Crystal & Symmetry & Method & Remark & Result \\
\hline
Y2CoPdC & P4/mmm & r2SCAN meta-GGA & - & magnetic moment 0.00 μB per formula unit \\
Sc2O2S & P63/mmc & r2SCAN+D4 & - & net magnetic moment 0.00 μB per formula unit \\
CsNaO & R-3m & vdW-DF3-opt2 & - & net moment per formula unit 0.00 μB \\
Na3MnCPO7 & P21/m & mBJ & other calculations of this phase find no net moment & net magnetic moment 5.00 μB/formula unit \\
WRe8C & R3m & r2SCAN meta-GGA & - & net moment 0.00 μB per formula unit \\
ThTeO4 & P2_1/c & r2SCAN+D4 & - & magnetic moment 0.00 μB/formula unit \\
Ta3W2 & I4/mmm & r2SCAN+rVV10 & - & magnetic moment 0.00 μB per formula unit \\
Ag3CoO3 & P42/mnm & PBE+U & - & magnetic moment 0.00 μB/formula unit \\
ScInSi2Se6 & R3 & r2SCAN+rVV10 & - & net moment 0.00 μB per formula unit \\
ScMgCo3Ni & R3m & r2SCAN meta-GGA & - & total spin moment 4.07 μB per formula unit \\
orthorhombic yttrium tungstate & Pbcn & r2SCAN meta-GGA & - & magnetic moment 0.00 μB per formula unit \\
O3-potassium chromium disulfide & - & PW91+U & - & total spin moment 3.0 μB per formula unit \\